1. Hf3ZrN4 [P-6m2, hexagonal]: r²SCAN cell volume V 94.00 Å³, number of formula units Z 1